Simulation summary

| compound | symmetry | functional | result | experiment |
|---|---|---|---|---|
| TiP2 | I4/mcm | r²SCAN | energy above the hull (EAH) 37 meV/atom; cohesive energy Ec 4.67 eV per atom; N(EF) 0.16 per eV per atom; unrenormalised electronic heat capacity coefficient 1.14 mJ/(mol K²); calculated density 4.03 g/cm^3 | TiP2 (phase not stated): density = 4.272 g/cm³ (X-ray) |
| Zr4AgAu3 | #99 | r²SCAN | energy above the hull (EAH) 0.0 meV/atom; cohesive energy Ec 4.97 eV per atom; N(EF) 0.52 per eV per atom; unrenormalised electronic heat capacity coefficient 9.92 mJ/(mol K²); calculated density 11.09 g/cm^3; formation enthalpy with spin-orbit coupling -0.505 eV per atom | - |
| Ag2AuZn3 | #69 | r²SCAN | energy above the hull (EAH) 42 meV/atom; cohesive energy Ec 2.34 eV per atom; N(EF) 0.22 per eV per atom; unrenormalised electronic heat capacity coefficient 3.06 mJ/(mol K²); calculated density 10.65 g/cm^3; formation enthalpy with spin-orbit coupling -0.085 eV per atom | - |
| MgPd4Ag | #12 | r²SCAN | energy above the hull (EAH) 79 meV/atom; cohesive energy Ec 3.76 eV per atom; N(EF) 0.45 per eV per atom; unrenormalised electronic heat capacity coefficient 6.30 mJ/(mol K²); calculated density 9.89 g/cm^3 | - |